Calculated properties

* ScHf3Ni2 in Fd-3m: r2SCAN meta-GGA net magnetic moment 0.00 μB/formula unit
* Ce3BiTe2 in P-3m1: r2SCAN+rVV10 net magnetic moment 1.0 μB/formula unit
* Ce3GaN in Pm-3m: r2SCAN meta-GGA net magnetic moment 2.82 μB/formula unit
* CoFe3 in P4/mmm: DFT (PBEsol) net magnetic moment 9.09 μB/formula unit
* K2MgHgCl6 in Fm-3m: r2SCAN+rVV10 net magnetic moment 0.00 μB/formula unit
* Ba5Sb2Te5F6 in Pm: rev-vdW-DF2 net magnetic moment 0.00 μB/formula unit
* Cd3Si8C8 in P3m1: DFT (PBEsol) net magnetic moment 0.00 μB/formula unit
* Mn3PO7 in R3m: TM (remark: another spin order may be lower) net magnetic moment 12.00 μB/formula unit